DFT results

Al₄HfNb₂ (I4/mmm) by DFT (r2SCAN) -> electrons per atom (filled shells, Hf 5d) 3.0, band centre from the Fermi level (filled shells, Hf 5d) -1.94 eV, electrons per atom (filled shells, Nb 4d) 4.5, band centre from the Fermi level (filled shells, Nb 4d) -2.23 eV, electrons per atom (filled shells, Al 3p) 2.2, band centre from the Fermi level (filled shells, Al 3p) -3.17 eV